Computed values

CsClF (space group I4/mmm)
functional: DFT-PBEsol
bulk modulus: 20 GPa

C2H20CuLi2N6O22P6 (space group P-1), (001) slab, outermost layer H (out of LiH), subsurface HN (out of HNO), H (out of CH), N, C (out of CH), O (out of HNO), H, Li (out of LiH) and HN, from the bulk band edges
functional: r²SCAN+rVV10
surface electron affinity χ: 4.67 eV